Crystal	Space group	System	Theory	Remark	me* [m₀]
SeOF	P1	-	r2SCAN+rVV10	-	1.60
AlCl3·6H2O	R-3c	-	r2SCAN+rVV10	-	0.45
Dy2GeN5Ta	Cmc2_1, No. 36	-	r²SCAN	-	0.40
LuNbO4	I4_1/a, No. 88	at the lattice parameters of LuBiO4	BEEF-vdW	-	2.10
BrCa3Cl5	Amm2, No. 38	-	r²SCAN	-	0.99
CdLi2S2Se2Si	Cc, No. 9	-0.75% biaxial strain parallel to (001)	r²SCAN	-	0.24
Dy2K3Te6Y	C2/m, No. 12	-	r2SCAN+rVV10	-	0.48
BGa3P4	Cm, No. 8	-	GAM	doubtful	0.35
C7H9NO	Pc	-	r2SCAN+rVV10	-	4.30
CdH4Rb2	Pnma, No. 62	-	r²SCAN	-	0.73
KNaRuF6	P-31c	-	r²SCAN	-	47.00
AsRhTi	F-43m, No. 216	-	PBEsol	-	0.59